Simulation summary

Within r2SCAN, CaO2 [Immm] (-1.5% biaxial strain in the (100) plane) (remark: without LO-TO splitting) is found to have a highest zone-center phonon frequency of 899 cm⁻¹.

tetragonal bismuth titanate was studied in r2SCAN, where its electrons per atom (filled shells, O 2p) equals 4.9 and its band centre from the valence band top (filled shells, O 2p) equals -3.02 eV.